First-principles data

crystal, symmetry, method, unit cell volume (20 atoms) [Å³], volume per atom [Å³]
NiBTe3, P-31c, r2SCAN+rVV10, 434.8, 21.74